DFT results

crystal; symmetry; functional; remark; result; observed
VNbO3F3; C2; r2SCAN+rVV10; -; "mass density 2.96 g/cm³; cohesive energy per atom 5.79 eV/atom"; -
Bi2Ba2O2S3; C2/m; r²SCAN; -; "high-frequency relative permittivity 6.81; wavenumber of the lowest optical phonon at the Γ point 38 cm^-1; max. Gamma-point phonon frequency (incl. LO/TO splitting) 590 cm^-1; mean polar phonon frequency 44 cm^-1"; -
AlMgLiF6; P312; r²SCAN; -; "shear modulus G 68.4 GPa; Young's modulus of elasticity 168 GPa"; -
MgCaO2; R-3m; PET-OMAD-S (machine-learned potential); without LO-TO splitting; highest optical phonon frequency at Γ 512 cm^-1; -
cubic RbCdF3; Pm-3m; r²SCAN; -; "shear modulus G 26 GPa; Young's modulus of elasticity 70 GPa"; shear modulus = 25.7 GPa (cubic perovskite, 298 K, Hill average of single-crystal elastic constants, ultrasonic pulse)
Sr2AsCl; R-3m; r²SCAN; -; "calculated Kane energy E_P of the lowest direct interband transition 2.00 eV; calculated absorption onset relative to the band gap 0.12 eV"; -
ScZr2CS2; P63mc; GGA-PBEsol; -; "mass density 5.35 g/cm³; DOS(E_F) 0.35 per eV per atom"; -
W (tungsten); -; GGA-PBE; -; magnetic moment 0.00 μB/atom; -